DFT results

Cd$_{2}$HfZrO$_{6}$ (#123) was studied in SevenNet-0 (machine-learned potential), where its unit cell volume equals 140.4 Å³, its number of formula units Z equals 1 and its volume per atom equals 14.04 Å³. Gd$_{2}$InO$_{2}$ (#139) was studied in PET-OMat-S (machine-learned potential), where its conventional cell volume (Z = 2) equals 217.3 Å³ and its volume per atom equals 21.73 Å³. Within r2SCANh, BaSrAuBi (F-43m) is found to have a cell volume (Z = 4) of 544.9 Å³. MoRh$_{5}$ (#65) was studied in SevenNet-l3i5 (machine-learned potential), where its volume of the unit cell equals 173.8 Å³ and its number of atoms in the cell equals 12. BaSn$_{2}$IF$_{5}$ (#51) was studied in r2SCAN+rVV10, where its unit cell volume (18 atoms) equals 358.2 Å³ and its volume per atom equals 19.90 Å³. Ti$_{2}$PdCu$_{2}$Zn$_{2}$ (#166) was studied in PBEsol, where its cell volume (hexagonal axes, Z = 3) equals 285.8 Å³. Within PBE+D3(BJ), Cs$_{4}$AsF (#166) is found to have a conventional cell volume (hexagonal axes) of 747.3 Å³ and a number of formula units Z of 3. Pb4STe3 (P4/mmm) was studied in PBEsol, where its volume of the conventional unit cell (8 atoms) equals 253.4 Å³ and its volume per atom equals 31.68 Å³. Within r2SCAN+rVV10, C20H19Br (Pc) is found to have a volume of the conventional unit cell of 741.6 Å³ and a number of atoms in the cell of 80. AgAuInAlS$_{2}$Se$_{2}$ (#5) was studied in r2SCANh, where its cell volume (Z = 2) equals 388.7 Å³ and its volume per atom equals 24.30 Å³. Ba$_{4}$As$_{2}$S (#227) was studied in PBEsol+D3(BJ), where its cell volume (56 atoms) equals 2266 Å³. Within MACE-MPA-0 (machine-learned potential), LiSnP (P4/nmm) is found to have a volume of the unit cell (Z = 2) of 135.9 Å³. Within PBEsol, GeC$_{3}$Si$_{12}$ (#6) is found to have a unit cell volume (16 atoms) of 257.4 Å³. Within HSE06, GdB$_{3}$O$_{6}$ (gadolinium metaborate) (#2) is found to have a volume of the conventional unit cell of 234.6 Å³, a number of formula units Z of 2 and a volume per atom of 11.73 Å³. Mo$_{9}$Ge (#83) was studied in r2SCAN, where its unit cell volume equals 161.9 Å³, its number of atoms in the cell equals 10 and its volume per atom equals 16.19 Å³. Laves phase CsBi2 (Fd-3m) was studied in r2SCAN, where its unit cell volume (24 atoms) equals 939.0 Å³ and its volume per atom equals 39.12 Å³.